DFT results

Formula, Symmetry, Case, Method, Theoretical energy band gap [eV]
Ag3O4, P21/c, -, DFT-HSE06, 0.00
trigonal Sn3GeS2Se6, P3m1, uniaxial strain ∥ [1-100]: -2.4%, HSE06+D3(BJ), 0.47
tetragonal GaZrSe, I4/mmm, -, DFT-HSE06, 0.00
triclinic Be4O3(SeO4), P1, -, DFT-r2SCAN, 3.83